Compound  Space group  Functional  Volume of the conventional unit cell (hexagonal axes) [Å³]  Number of atoms in the cell  Volume per atom [Å³]
Ca3Pt8Ag  R3m, #160  r²SCAN  657.0  36  18.25